First-principles data

A sheet of WSSe (P-3m1) (1 layer) was studied in PET-OMAD-S+D3(BJ) (machine-learned potential), where its energy of cleavage equals 0.9 J m-2.

Within SevenNet-l3i5+D3(BJ) (machine-learned potential), a 2D sheet of paraguanajuatite (dibismuth triselenide) (3 ML) is found to have an energy of cleavage of 0.4 J m-2.

A 2D sheet of ordered MoS<sub>0.5</sub>Se<sub>1.5</sub> (Cm, No. 8) (3 ML) was studied in PBE+D3(BJ), where its energy of cleavage equals 0.6 J m-2.

Within MACE-MPA-0+D3(BJ) (machine-learned potential), a 2D sheet of 1T-hafnium(IV) sulfide (P-3m1, No. 164) (1L) is found to have an energy of cleavage of 0.4 J m-2.

A 2D sheet of alpha-germanium(II) selenide (Pnma, No. 62) (3 ML) was studied in rev-vdW-DF2, where its energy of cleavage equals 0.5 J m-2.

A 2D sheet of ordered Zn<sub>0.25</sub>Cd<sub>0.75</sub>Se (I-42m, No. 121) (5 ML) was studied in PBE+D3(BJ), where its energy of cleavage equals 0.5 J m-2.

A 2D sheet of MoSeTe (P-3m1, No. 164) (3 ML) was studied in rev-vdW-DF2, where its energy of cleavage equals 0.4 J m-2.

A 2D sheet of SnHfO<sub>3</sub> (R-3, No. 148) (1L) was studied in r²SCAN+rVV10, where its energy of cleavage equals 0.2 J m-2.